Simulation summary

r²SCAN run on MnPt2Cu [P4/mmm] finished: cell volume (Z = 1) = 56.20 Å³
r²SCAN run on KAgSe [P63/mmc] finished: cell volume (6 atoms) = 163.7 Å³
HSE06 run on Zn2PCl [I-42d] finished: cell volume (16 atoms) = 360.6 Å³
r²SCAN0 run on LaYO2(O2) [Cm] finished: cell volume V (12 atoms) = 167.6 Å³
TM run on pyrite-type IrSe2 finished: unit cell volume (Z = 4) = 217.9 Å³
r²SCAN run on ZrCu4 [I4/m] finished: unit cell volume (Z = 2) = 135.9 Å³
r²SCAN0 run on Cu2ZnSnSe4 [Pmn21] finished: unit-cell volume (16 atoms) = 369.0 Å³
PET-OMAD-S (machine-learned potential) run on Ag3P11 [Cm] finished: unit cell volume (Z = 2) = 553.8 Å³